Computed values

## TlCu5V3O13 (P-1)
r2SCAN meta-GGA results
energy separation to the next valence band of the same spin: 0.01 eV

## Ce1 Cl6 In1 Mg1 (P-31c, no. 163)
r2SCAN+U results
energy separation to the next valence band of the same spin: 0.00 eV
energy spacing ΔE between the α- and β-spin valence-band tops: 0.55 eV

## K1 Na3 Np2 S6 (C2/m, no. 12)
r2SCAN meta-GGA results
energy separation to the next valence band of the same spin: 0.02 eV

## Ti4O5 (I4/m)
r2SCAN+U results
energy separation to the next valence band of the same spin: 0.05 eV

## Ba4 Mn1 O12 Pu3 (Fmm2, no. 42)
r2SCAN meta-GGA results
energy separation to the next valence band of the same spin: 0.02 eV

## Ag5 Br2 F5 (P-1, no. 2)
r2SCAN meta-GGA results
energy separation to the next valence band of the same spin: 0.00 eV

## Cs3IrF7 (P4/mbm)
r2SCAN meta-GGA results
energy separation to the next valence band of the same spin: 0.00 eV
energy spacing ΔE between the α- and β-spin valence-band tops: 0.30 eV

## Mn1 Np2 Rb2 S6 (C2/m, no. 12)
r2SCAN+rVV10 results
energy separation to the next valence band of the same spin: 0.11 eV